[r²SCAN+rVV10 with HSE06 band edges] Ga2TeS2 (I4_1md, no. 109), point defect Te_S: transition level below conduction band (0/-2) = 0.33 eV
[r²SCAN with HSE06 band edges] BaWO4 (P21/c), Nb on W's site, site 4e at 0.01 0.16 0.42 (remark: further charges may be stable): transition level below conduction band (+2/+1) = 4.20 eV
[r²SCAN with HSE06 band edges] GaSc3O6 (R-3, no. 148), point defect N_O, frac. coords [0.03, 0.21, 0.4], Wyckoff symbol 18f: transition level below conduction band (+3/+2) = 5.53 eV, transition level above valence band (0/-1) = 2.23 eV, transition level below conduction band (0/-1) = 4.03 eV
[HSE06] ZnBa2Ge2O7 (P-42_1m, no. 113), point defect N_O, on the 2c site with fractional coordinates (0, 0.5, 0.84): transition level below conduction band (+3/+2) = 4.98 eV, transition level above valence band (0/-1) = 2.13 eV, transition level below conduction band (0/-1) = 2.91 eV